Formula; Symmetry; Theory; Result
triclinic Zn₂Co₃O₈; P1̄; r2SCAN+U; "lattice vibrational free energy at 50 K 77 meV/atom; lattice vibrational free energy at 100 K 76 meV/atom; lattice vibrational free energy at 200 K 69 meV/atom; lattice vibrational free energy at 298 K 56 meV/atom; lattice vibrational free energy at 600 K -17 meV/atom; lattice vibrational free energy at 1000 K -168 meV/atom"
tetragonal Cu₇Ag; P4/mmm; r2SCAN meta-GGA; "lattice vibrational free energy at 50 K 29 meV/atom; lattice vibrational free energy at 100 K 26 meV/atom; lattice vibrational free energy at 200 K 7 meV/atom; lattice vibrational free energy at 298 K -23 meV/atom; lattice vibrational free energy at 600 K -157 meV/atom; lattice vibrational free energy at 1000 K -396 meV/atom"
Ag2CuTaTe4; P-42m; r2SCAN+rVV10; "lattice vibrational free energy at 50 K 21 meV/atom; lattice vibrational free energy at 100 K 13 meV/atom; lattice vibrational free energy at 200 K -15 meV/atom; lattice vibrational free energy at 298 K -54 meV/atom; lattice vibrational free energy at 600 K -219 meV/atom; lattice vibrational free energy at 1000 K -498 meV/atom"
rhombohedral Ca₄RuO₆; R3̄c; r2SCAN meta-GGA; "lattice vibrational free energy at 50 K 59 meV/atom; lattice vibrational free energy at 100 K 57 meV/atom; lattice vibrational free energy at 200 K 49 meV/atom; lattice vibrational free energy at 298 K 32 meV/atom; lattice vibrational free energy at 600 K -57 meV/atom; lattice vibrational free energy at 1000 K -233 meV/atom"
triclinic CaNiP₂O₇; P1̄; r2SCAN+U; "lattice vibrational free energy at 50 K 91 meV/atom; lattice vibrational free energy at 100 K 90 meV/atom; lattice vibrational free energy at 200 K 83 meV/atom; lattice vibrational free energy at 298 K 69 meV/atom; lattice vibrational free energy at 600 K -3 meV/atom; lattice vibrational free energy at 1000 K -151 meV/atom"
CsOH·3H2O; P21/c; r2SCAN+rVV10; "lattice vibrational free energy at 50 K 203 meV/atom; lattice vibrational free energy at 100 K 201 meV/atom; lattice vibrational free energy at 200 K 191 meV/atom; lattice vibrational free energy at 298 K 176 meV/atom; lattice vibrational free energy at 600 K 108 meV/atom; lattice vibrational free energy at 1000 K -20 meV/atom"
monoclinic tantalum triselenide (TaSe₃); P2₁/m; r2SCAN+rVV10; "lattice vibrational free energy at 50 K 29 meV/atom; lattice vibrational free energy at 100 K 25 meV/atom; lattice vibrational free energy at 200 K 6 meV/atom; lattice vibrational free energy at 298 K -24 meV/atom; lattice vibrational free energy at 600 K -161 meV/atom; lattice vibrational free energy at 1000 K -401 meV/atom"
Ca2AlWO6; P21/c; r2SCAN+U; "lattice vibrational free energy at 50 K 69 meV/atom; lattice vibrational free energy at 100 K 68 meV/atom; lattice vibrational free energy at 200 K 60 meV/atom; lattice vibrational free energy at 298 K 45 meV/atom; lattice vibrational free energy at 600 K -36 meV/atom; lattice vibrational free energy at 1000 K -199 meV/atom"
orthorhombic Lu(SeO₃)Cl; Pnma; r2SCAN meta-GGA; "lattice vibrational free energy at 50 K 57 meV/atom; lattice vibrational free energy at 100 K 54 meV/atom; lattice vibrational free energy at 200 K 39 meV/atom; lattice vibrational free energy at 298 K 16 meV/atom; lattice vibrational free energy at 600 K -93 meV/atom; lattice vibrational free energy at 1000 K -293 meV/atom"
orthorhombic Sm₂ZrS₅; Pnma; r2SCAN meta-GGA; "lattice vibrational free energy at 50 K 37 meV/atom; lattice vibrational free energy at 100 K 34 meV/atom; lattice vibrational free energy at 200 K 18 meV/atom; lattice vibrational free energy at 298 K -8 meV/atom; lattice vibrational free energy at 600 K -129 meV/atom; lattice vibrational free energy at 1000 K -349 meV/atom"
Ca2Al2O5; Fmmm; r2SCAN meta-GGA; "lattice vibrational free energy at 50 K 75 meV/atom; lattice vibrational free energy at 100 K 74 meV/atom; lattice vibrational free energy at 200 K 68 meV/atom; lattice vibrational free energy at 298 K 55 meV/atom; lattice vibrational free energy at 600 K -19 meV/atom; lattice vibrational free energy at 1000 K -172 meV/atom"
rhombohedral LaGa₃(BO₃)₄; R32; r2SCAN meta-GGA; "lattice vibrational free energy at 50 K 99 meV/atom; lattice vibrational free energy at 100 K 98 meV/atom; lattice vibrational free energy at 200 K 92 meV/atom; lattice vibrational free energy at 298 K 79 meV/atom; lattice vibrational free energy at 600 K 11 meV/atom; lattice vibrational free energy at 1000 K -129 meV/atom"
tetragonal In₅Bi₃; I4/mcm; r2SCAN+rVV10; "lattice vibrational free energy at 50 K 7 meV/atom; lattice vibrational free energy at 100 K -6 meV/atom; lattice vibrational free energy at 200 K -50 meV/atom; lattice vibrational free energy at 298 K -106 meV/atom; lattice vibrational free energy at 600 K -322 meV/atom; lattice vibrational free energy at 1000 K -668 meV/atom"
rhombohedral CsHf₂(PO₄)₃; R3̄c; r2SCAN meta-GGA; "lattice vibrational free energy at 50 K 87 meV/atom; lattice vibrational free energy at 100 K 85 meV/atom; lattice vibrational free energy at 200 K 75 meV/atom; lattice vibrational free energy at 298 K 59 meV/atom; lattice vibrational free energy at 600 K -24 meV/atom; lattice vibrational free energy at 1000 K -185 meV/atom"
tetragonal RbLiS; P4/nmm; r2SCAN meta-GGA; "lattice vibrational free energy at 50 K 35 meV/atom; lattice vibrational free energy at 100 K 30 meV/atom; lattice vibrational free energy at 200 K 12 meV/atom; lattice vibrational free energy at 298 K -18 meV/atom; lattice vibrational free energy at 600 K -149 meV/atom; lattice vibrational free energy at 1000 K -383 meV/atom"
tetragonal BaSeS₂; P4̄2₁m; r2SCAN+rVV10; "lattice vibrational free energy at 50 K 30 meV/atom; lattice vibrational free energy at 100 K 25 meV/atom; lattice vibrational free energy at 200 K 4 meV/atom; lattice vibrational free energy at 298 K -29 meV/atom; lattice vibrational free energy at 600 K -170 meV/atom; lattice vibrational free energy at 1000 K -417 meV/atom"
triclinic Au(AsF₆)₂; P1̄; r2SCAN+rVV10; "lattice vibrational free energy at 50 K 61 meV/atom; lattice vibrational free energy at 100 K 58 meV/atom; lattice vibrational free energy at 200 K 45 meV/atom; lattice vibrational free energy at 298 K 24 meV/atom; lattice vibrational free energy at 600 K -77 meV/atom; lattice vibrational free energy at 1000 K -267 meV/atom"
orthorhombic YMgScSe₄; Imma; r2SCAN+rVV10; "lattice vibrational free energy at 50 K 29 meV/atom; lattice vibrational free energy at 100 K 25 meV/atom; lattice vibrational free energy at 200 K 5 meV/atom; lattice vibrational free energy at 298 K -26 meV/atom; lattice vibrational free energy at 600 K -164 meV/atom; lattice vibrational free energy at 1000 K -407 meV/atom"
tetragonal NiCoFeF₆; P4₂nm; r2SCAN+U; "lattice vibrational free energy at 50 K 51 meV/atom; lattice vibrational free energy at 100 K 49 meV/atom; lattice vibrational free energy at 200 K 38 meV/atom; lattice vibrational free energy at 298 K 18 meV/atom; lattice vibrational free energy at 600 K -82 meV/atom; lattice vibrational free energy at 1000 K -272 meV/atom"
K3NpO4(OH)2·2H2O; P21/c; r2SCAN meta-GGA; "lattice vibrational free energy at 50 K 140 meV/atom; lattice vibrational free energy at 100 K 137 meV/atom; lattice vibrational free energy at 200 K 127 meV/atom; lattice vibrational free energy at 298 K 110 meV/atom; lattice vibrational free energy at 600 K 27 meV/atom; lattice vibrational free energy at 1000 K -129 meV/atom"
tetragonal LiSrN; P4₂/mmc; r2SCAN meta-GGA; "lattice vibrational free energy at 50 K 54 meV/atom; lattice vibrational free energy at 100 K 52 meV/atom; lattice vibrational free energy at 200 K 40 meV/atom; lattice vibrational free energy at 298 K 20 meV/atom; lattice vibrational free energy at 600 K -80 meV/atom; lattice vibrational free energy at 1000 K -269 meV/atom"
ZrP2O6F2; P-3m1; r2SCAN+rVV10; "lattice vibrational free energy at 50 K 90 meV/atom; lattice vibrational free energy at 100 K 88 meV/atom; lattice vibrational free energy at 200 K 78 meV/atom; lattice vibrational free energy at 298 K 62 meV/atom; lattice vibrational free energy at 600 K -19 meV/atom; lattice vibrational free energy at 1000 K -177 meV/atom"
LiCaUF8; I-4; r2SCAN+U; "lattice vibrational free energy at 50 K 50 meV/atom; lattice vibrational free energy at 100 K 47 meV/atom; lattice vibrational free energy at 200 K 35 meV/atom; lattice vibrational free energy at 298 K 13 meV/atom; lattice vibrational free energy at 600 K -91 meV/atom; lattice vibrational free energy at 1000 K -288 meV/atom"
Na2Sb4O7; C2/c; r2SCAN meta-GGA; "lattice vibrational free energy at 50 K 55 meV/atom; lattice vibrational free energy at 100 K 52 meV/atom; lattice vibrational free energy at 200 K 38 meV/atom; lattice vibrational free energy at 298 K 16 meV/atom; lattice vibrational free energy at 600 K -90 meV/atom; lattice vibrational free energy at 1000 K -287 meV/atom"
triclinic BiMnO(PO₄); P1̄; r2SCAN+U; "lattice vibrational free energy at 50 K 76 meV/atom; lattice vibrational free energy at 100 K 74 meV/atom; lattice vibrational free energy at 200 K 63 meV/atom; lattice vibrational free energy at 298 K 46 meV/atom; lattice vibrational free energy at 600 K -42 meV/atom; lattice vibrational free energy at 1000 K -213 meV/atom"
cubic Pt₃Ga₇; Im3̄m; r2SCAN meta-GGA; "lattice vibrational free energy at 50 K 24 meV/atom; lattice vibrational free energy at 100 K 19 meV/atom; lattice vibrational free energy at 200 K -4 meV/atom; lattice vibrational free energy at 298 K -39 meV/atom; lattice vibrational free energy at 600 K -189 meV/atom; lattice vibrational free energy at 1000 K -447 meV/atom"
monoclinic CuNiP₂O₇; C2; r2SCAN+U; "lattice vibrational free energy at 50 K 90 meV/atom; lattice vibrational free energy at 100 K 89 meV/atom; lattice vibrational free energy at 200 K 80 meV/atom; lattice vibrational free energy at 298 K 66 meV/atom; lattice vibrational free energy at 1000 K -162 meV/atom"